{"formula": "La₂NiSnS₆", "sg": "Pmc2₁", "xc": "r2SCAN+rVV10", "net magnetic moment [μB/formula unit]": 0.00}